1. molybdenum trioxide (MoO3) (space group Ama2, #40): r2SCAN+D3(BJ) volume of the conventional unit cell (Z = 4) 242.7 Å³, volume per atom 15.17 Å³
2. Tl3VSe4 (space group I-43m): DFT-PBE volume of the conventional unit cell 491.1 Å³, number of atoms in the cell 16